DFT results

Task: estimate the HISS result for NaBTiO₄ (I-4).
Answer: lowest optical phonon at the zone centre (negative if imaginary) 126.1 cm⁻¹